DFT results

Ga$_{3}$AlBP$_{5}$ (space group R3m) was studied in GFN1-xTB (tight binding), where its lowest ω$_{opt}$(Γ) (< 0 if imaginary) equals 55.70 cm-1.
Within r²SCAN+D3(BJ), C$_{11}$H$_{6}$ClO$_{3}$P (space group P$\bar{1}$) (P = 4.5 GPa) is found to have a lowest ω$_{opt}$(Γ) (< 0 if imaginary) of 57.66 cm-1.
Within DFT-r2SCAN, VTl$_{2}$F$_{4}$ (space group I4/mmm) (under biaxial strain of +2.4% in the (001) plane) is found to have a lowest ω$_{opt}$(Γ) (< 0 if imaginary) of 29.39 cm-1.
SrGe$_{2}$I$_{6}$ (space group C2/m) was studied in r²SCAN+rVV10, where its lowest ω$_{opt}$(Γ) (< 0 if imaginary) equals 21.71 cm-1.